Simulation summary

compound  symmetry  method  remark  result
orthorhombic Cu3YBa2O7  Pmmm  r2SCAN meta-GGA  in its own antiferromagnetic order  magnetic moment 0.00 μB per formula unit
monoclinic NpNa2GeTe4  P2/m  r²SCAN+rVV10  -  total magnetic moment per formula unit 0.00 μB